Calculated properties

| Compound | Space group | System | measured | Method | Remark | Result |
|---|---|---|---|---|---|---|
| Ag-In-Sn compound Ag8In2Sn | #12 | - | - | DFT-r2SCAN | - | energy above the convex hull 33 meV per atom; cohesive energy E_c 2.83 eV per atom; electronic density of states at the Fermi level N(E_F) 0.26 per eV per atom; band value of the electronic specific heat coefficient 6.8 mJ/(mol K²); crystallographic density D_x 9.78 g/cm3; ΔH_f (incl. SOC) -0.008 eV per atom |
| InGa9Sn2 | P4/mmm | - | - | DFT-r2SCAN | - | energy above the convex hull 158 meV per atom; cohesive energy E_c 2.71 eV per atom; electronic density of states at the Fermi level N(E_F) 0.36 per eV per atom; band value of the electronic specific heat coefficient 10.2 mJ/(mol K²); crystallographic density D_x 6.60 g/cm3; ΔH_f (incl. SOC) 0.160 eV per atom |
| NbSi | Fm-3m | - | - | PBEsol+DMFT | - | Sommerfeld constant 3.656 mJ/(mol K²) |
| AuH3SBr3 | #7 | - | - | r2SCAN+rVV10 | - | energy above the convex hull 0.0 meV per atom; cohesive energy E_c 2.53 eV per atom; electronic density of states at the Fermi level N(E_F) 0.06 per eV per atom; band value of the electronic specific heat coefficient 1.20 mJ/(mol K²); crystallographic density D_x 4.82 g/cm3; ΔH_f (incl. SOC) -0.229 eV per atom |
| platinum silicide (PtSi2) | #225 | - | - | DFT-PBEsol | - | mean linear thermal expansivity at 300 K 8.233 ×10⁻⁶ K⁻¹; overall Grueneisen parameter (T = 300 K) 1.775; isobaric heat capacity at 300 K 67.83 J/(mol K); entropy S at T = 298.15 K 80.52 J/(mol K) |
| Sr2LaSbO6 | #14 | - | - | r2SCAN, harmonic, at constant volume | - | harmonic vibrational heat capacity at 298 K calculated with r2SCAN 205 J/(mol K) |
| W-Ni compound WNi4 | #166 | - | - | PBEsol+DMFT | - | Sommerfeld constant 51.85 mJ/(mol K²) |
| Sr8Pt2Au | C2/m | - | - | DFT-r2SCAN | - | energy above the convex hull 34 meV per atom; cohesive energy E_c 3.19 eV per atom; electronic density of states at the Fermi level N(E_F) 0.63 per eV per atom; band value of the electronic specific heat coefficient 16.3 mJ/(mol K²); crystallographic density D_x 4.75 g/cm3; ΔH_f (incl. SOC) -0.519 eV per atom |
| magnesium gallium arsenide (MgGaAs) | #63 | - | - | DFT-r2SCAN | - | energy above the convex hull 108 meV per atom; cohesive energy E_c 2.91 eV per atom; electronic density of states at the Fermi level N(E_F) 0.13 per eV per atom; band value of the electronic specific heat coefficient 0.90 mJ/(mol K²); crystallographic density D_x 4.57 g/cm3 |
| Ni3Sn2 with 6 of 12 Ni atoms replaced by Au and 3 of 8 Sn atoms by Al | - | - | - | DFT-r2SCAN | it fails the test of stability | ΔV/V on formation from the elements -5.66 %; formation enthalpy -0.248 eV/atom; E_hull (compound itself excluded from the hull) 0.081 eV/atom |
| gadolinium platinum bromide (Gd2PtBr2) | #166 | - | - | r2SCAN+rVV10 | - | energy above the convex hull 27 meV per atom; cohesive energy E_c 5.19 eV per atom; electronic density of states at the Fermi level N(E_F) 0.28 per eV per atom; band value of the electronic specific heat coefficient 3.30 mJ/(mol K²); crystallographic density D_x 7.87 g/cm3; ΔH_f (incl. SOC) -1.641 eV per atom |
| ordered Ba0.5Sr0.5O | #166 | - | - | r2SCAN, harmonic | - | upper-to-lower edge frequency ratio of the lowest phonon band gap (r2SCAN, 1 if no gap) 1; r2SCAN ZPE 35.2 meV per atom; vibrational contribution to the entropy at 298 K using the r²SCAN functional 63.4 J/(mol K) |
| alpha-Zn3P2 | P42/nmc | - | standard entropy = 150.6 J/(mol K) (tetragonal, 298 K) | DFT-r2SCAN | - | 50 K vibrational entropy 25.5 J/(mol K); 100 K vibrational entropy 65.5 J/(mol K); 200 K vibrational entropy 128.5 J/(mol K); 298 K vibrational entropy 172.0 J/(mol K); 600 K vibrational entropy 255.5 J/(mol K); 1000 K vibrational entropy 318.0 J/(mol K) |
| Sc-Zn-Ga compound Sc3Zn2Ga4 | #12 | - | - | DFT-r2SCAN | - | energy above the convex hull 19 meV per atom; cohesive energy E_c 3.53 eV per atom; electronic density of states at the Fermi level N(E_F) 0.47 per eV per atom; band value of the electronic specific heat coefficient 9.99 mJ/(mol K²); crystallographic density D_x 5.80 g/cm3 |
| tolovkite (IrSbS) | - | - | - | DFT-r2SCAN | - | 50 K vibrational entropy 5.7 J/(mol K); 100 K vibrational entropy 23.4 J/(mol K); 200 K vibrational entropy 58.5 J/(mol K); 298 K vibrational entropy 84.3 J/(mol K); 600 K vibrational entropy 133.8 J/(mol K); 1000 K vibrational entropy 171.6 J/(mol K) |
| barium europium magnesium antimonide (BaEuMgSb2) | #36 | - | - | r2SCAN+rVV10 | - | energy above the convex hull 0.0 meV per atom; cohesive energy E_c 3.57 eV per atom; electronic density of states at the Fermi level N(E_F) 0.10 per eV per atom; band value of the electronic specific heat coefficient 1.10 mJ/(mol K²); crystallographic density D_x 5.43 g/cm3; ΔH_f (incl. SOC) -1.168 eV per atom |
| La2Fe2Ag | Cmmm | - | - | PBEsol+DMFT | - | Sommerfeld constant 36.845 mJ/(mol K²) |
| calcium magnesium germanide (CaMgGe) | #62 | - | - | DFT-PBEsol | - | lowest optical-branch frequency at the BZ center (negative for an imaginary mode) 91.99 cm⁻¹; mean linear thermal expansivity at 300 K 15.87 ×10⁻⁶ K⁻¹; overall Grueneisen parameter (T = 300 K) 1.395; isobaric heat capacity at 300 K 71.76 J/(mol K); entropy S at T = 298.15 K 96.36 J/(mol K) |
| Nd-Pd-Zn compound NdPdZn | #189 | - | - | DFT-r2SCAN | - | energy above the convex hull 12 meV per atom; electronic density of states at the Fermi level N(E_F) 0.63 per eV per atom; band value of the electronic specific heat coefficient 4.47 mJ/(mol K²); crystallographic density D_x 8.39 g/cm3 |
| melt-quenched amorphous H0.32N0.31B0.22Si0.15 (ρ = 1.967 g/cm³) | - | - | - | r2SCAN+rVV10 | a learned potential made the glass | vibrational entropy at 300 K 0.993 k_B per atom; zero point energy E_ZP 166 meV per atom |
| amorphous Hf95Si5 oxynitride with 50% N | - | - | - | r2SCAN+rVV10 | a learned potential made the glass | vibrational entropy at 300 K 2.45 k_B per atom; zero point energy E_ZP 69.5 meV per atom |
| zirconium nickel phosphide (ZrNiP2) | #129 | - | - | PBEsol+DMFT at 600 K with a fixed double counting | - | magnetic-ion character at the poorer band edge in DMFT, set to 0 if gapless or if a wide band determines the gap 0.00 %; electronic heat capacity coefficient by DMFT 2.52 mJ/(mol K²) |
| lanthanum platinum antimonide (La3Pt8Sb) | #160 | - | - | DFT-r2SCAN | - | energy above the convex hull 63 meV per atom; cohesive energy E_c 5.98 eV per atom; electronic density of states at the Fermi level N(E_F) 0.54 per eV per atom; band value of the electronic specific heat coefficient 15.1 mJ/(mol K²); crystallographic density D_x 14.4 g/cm3; ΔH_f (incl. SOC) -0.959 eV per atom |
| Y-Mg-Cu compound YMg2Cu2 | #139 | - | - | DFT-r2SCAN | - | energy above the convex hull 54 meV per atom; cohesive energy E_c 3.20 eV per atom; electronic density of states at the Fermi level N(E_F) 0.58 per eV per atom; band value of the electronic specific heat coefficient 6.85 mJ/(mol K²); crystallographic density D_x 4.52 g/cm3 |
| Fe-Co compound FeCo8 | #139 | uniaxial [110] strain of -2% | - | PBEsol+DMFT | - | Sommerfeld constant 103.32 mJ/(mol K²) |
| La-Ag-Au-Ga compound La4Ag2AuGa | #166 | - | - | DFT-r2SCAN | - | energy above the convex hull 25 meV per atom; cohesive energy E_c 3.97 eV per atom; electronic density of states at the Fermi level N(E_F) 0.80 per eV per atom; band value of the electronic specific heat coefficient 15.12 mJ/(mol K²); crystallographic density D_x 7.90 g/cm3; ΔH_f (incl. SOC) -0.516 eV per atom |
| Sc-Ru-Al compound Sc5Ru6Al | #71 | - | - | DFT-r2SCAN | - | energy above the convex hull 9 meV per atom; cohesive energy E_c 5.70 eV per atom; electronic density of states at the Fermi level N(E_F) 0.78 per eV per atom; band value of the electronic specific heat coefficient 22.2 mJ/(mol K²); crystallographic density D_x 7.53 g/cm3 |
| Co-Au-Sn compound CoAuSn4 | #123 | - | - | DFT-r2SCAN | - | energy above the convex hull 69 meV per atom; cohesive energy E_c 3.51 eV per atom; electronic density of states at the Fermi level N(E_F) 0.39 per eV per atom; band value of the electronic specific heat coefficient 5.46 mJ/(mol K²); crystallographic density D_x 9.09 g/cm3; ΔH_f (incl. SOC) 0.017 eV per atom |
| a-Mo68Ni18P14 | - | - | - | DFT-r2SCAN | a learned potential made the glass | vibrational entropy at 300 K 3.70 k_B per atom; zero point energy E_ZP 36.1 meV per atom |
| Am3TaO6Cl3 | #176 | - | - | DFT-r2SCAN | - | energy above the convex hull 0.0 meV per atom; cohesive energy E_c 5.73 eV per atom; electronic density of states at the Fermi level N(E_F) 0.60 per eV per atom; band value of the electronic specific heat coefficient 18.6 mJ/(mol K²); crystallographic density D_x 9.51 g/cm3; ΔH_f (incl. SOC) -3.025 eV per atom |
| Y-Rh-Al compound YRhAl | #62 | - | - | DFT-r2SCAN | - | energy above the convex hull 0.0 meV per atom; cohesive energy E_c 5.34 eV per atom; electronic density of states at the Fermi level N(E_F) 0.55 per eV per atom; band value of the electronic specific heat coefficient 3.90 mJ/(mol K²); crystallographic density D_x 6.35 g/cm3 |
| Sr3PdAu2 | Cmmm | - | - | DFT-r2SCAN | - | energy above the convex hull 66 meV per atom; cohesive energy E_c 3.42 eV per atom; electronic density of states at the Fermi level N(E_F) 0.54 per eV per atom; band value of the electronic specific heat coefficient 7.68 mJ/(mol K²); crystallographic density D_x 7.87 g/cm3; ΔH_f (incl. SOC) -0.690 eV per atom |